Calculated properties

GGA-PBEsol gives Al3 Ba3 N5 (#2) (temperature: 300) a phonon thermal conductivity κ_ph in the best heat-conducting direction at 300 K (Boltzmann transport, PBEsol functional) of 4.28 W/(m K), an average κ_L at 300 K without isotope scattering (PBEsol, phonon BTE) of 3.73 W/(m K), a four-phonon scattering fraction for heat-carrying phonons at 300 K (BTE, PBEsol) of 6.0 %, a MFP above which phonons contribute half of κ_L at 300 K from the Boltzmann transport equation with PBEsol of 54.9 nm, a κ_lat (a axis, 300 K, PBEsol BTE) of 3.54 W/(m K) and a lattice thermal conductivity along the b axis at 300 K from the Boltzmann transport equation with PBEsol of 3.70 W/(m K).